r2SCAN+rVV10 predicts that nevskite (BiSe) has a formation energy relative to the convex hull of 5 meV/atom, an E_coh of 2.98 eV per atom, a N(E_F) of 0.06 per eV per atom, an unrenormalised electronic heat capacity coefficient of 0.26 mJ/(mol K²), a D_calc of 7.96 g/cm^3 and a formation energy per atom including spin-orbit coupling of -0.289 eV per atom. As measured, BiSe (P-3m1) has a density of 8.4 g/cm³ (hexagonal) and a formation enthalpy of -46.1 kJ/mol (298.15 K).

r²SCAN gives HgCd2AuO4 (space group C2/m) a formation energy relative to the convex hull of 68 meV/atom, an E_coh of 2.91 eV per atom, a N(E_F) of 0.27 per eV per atom, an unrenormalised electronic heat capacity coefficient of 5.12 mJ/(mol K²), a D_calc of 8.97 g/cm^3 and a formation energy per atom including spin-orbit coupling of -0.747 eV per atom.

r²SCAN gives La8Sc2In (space group C2/m) a formation energy relative to the convex hull of 55 meV/atom, an E_coh of 3.90 eV per atom, a N(E_F) of 1.05 per eV per atom, an unrenormalised electronic heat capacity coefficient of 27.3 mJ/(mol K²) and a D_calc of 5.93 g/cm^3.

r²SCAN predicts that Sc3Hf2 (space group C2/c) has a formation energy relative to the convex hull of 41 meV/atom, an E_coh of 4.92 eV per atom, a N(E_F) of 1.34 per eV per atom, an unrenormalised electronic heat capacity coefficient of 15.75 mJ/(mol K²), a D_calc of 6.97 g/cm^3 and a formation energy per atom including spin-orbit coupling of 0.035 eV per atom.

r2SCAN+rVV10 predicts that Fr2LiYbI6 (space group Fm-3m) has a formation energy relative to the convex hull of 0.0 meV/atom, a N(E_F) of 0.66 per eV per atom, an unrenormalised electronic heat capacity coefficient of 15.6 mJ/(mol K²), a D_calc of 5.53 g/cm^3 and a formation energy per atom including spin-orbit coupling of -1.562 eV per atom.

r²SCAN gives Mg6InSn5 (space group Immm) a formation energy relative to the convex hull of 104 meV/atom, an E_coh of 2.50 eV per atom, a N(E_F) of 0.32 per eV per atom, an unrenormalised electronic heat capacity coefficient of 9.1 mJ/(mol K²), a D_calc of 5.06 g/cm^3 and a formation energy per atom including spin-orbit coupling of -0.090 eV per atom.

r²SCAN predicts that LaScAu (space group P4/nmm) has a formation energy relative to the convex hull of 0.0 meV/atom, an E_coh of 4.48 eV per atom, a N(E_F) of 0.88 per eV per atom, an unrenormalised electronic heat capacity coefficient of 6.18 mJ/(mol K²), a D_calc of 7.95 g/cm^3 and a formation energy per atom including spin-orbit coupling of -0.730 eV per atom.

r²SCAN gives ScNbAl2 (space group P4/mmm) a formation energy relative to the convex hull of 107 meV/atom, an E_coh of 4.75 eV per atom, a N(E_F) of 0.72 per eV per atom, an unrenormalised electronic heat capacity coefficient of 6.80 mJ/(mol K²) and a D_calc of 4.50 g/cm^3.